Computed values

| compound | symmetry | method | result |
|---|---|---|---|
| LaCuO3 | No. 14 | SevenNet-0 (machine-learned potential) | unit-cell volume 307.1 Å³; number of atoms in the cell 20 |
| MnTlSn | I4mm | GGA-PBEsol | unit-cell volume (6 atoms) 129.8 Å³ |
| scheelite-type BaMoO4 | - | r²SCAN | unit-cell volume (24 atoms) 401.9 Å³; volume per atom 16.75 Å³ |
| ordered AlAs0.5P0.5 | No. 156 | PBE+D3 | unit-cell volume 174.8 Å³; number of atoms in the cell 8 |